Ta2Mn2Cr3Ru in Pmmm, No. 47 by MACE-MPA-0 (machine-learned potential) => unit cell volume (Z = 1) 113.2 Å³
Cs2GeCl2F2 in Fmm2 by r2SCAN+rVV10 => unit cell volume 783.7 Å³, number of formula units Z 4, volume per atom 27.99 Å³
Heusler Co2MnGa in Fm-3m by PBEsol => volume of the conventional unit cell (Z = 4) 178.7 Å³
KAgCu2Br4 in I222, No. 23 by SCAN => cell volume 447.1 Å³, number of atoms in the cell 16
VOsIrZn in F-43m, No. 216 by r2SCAN => unit cell volume (Z = 4) 215.8 Å³, volume per atom 13.49 Å³
NaCl-type stannous selenide by r2SCAN => volume of the unit cell 217.7 Å³, number of atoms in the cell 8, volume per atom 27.22 Å³
Cd2Hg3S5 in R3m, No. 160 by PBEsol => cell volume (hexagonal axes, 30 atoms) 757.0 Å³, volume per atom 25.23 Å³
AuZn3 in Pm-3m, No. 221 by HISS => volume of the conventional unit cell 60.30 Å³, number of formula units Z 1